First-principles data

MgSc2SnO6 [R3]; LDA; volume of the conventional unit cell (hexagonal axes, 30 atoms): 334.9 Å³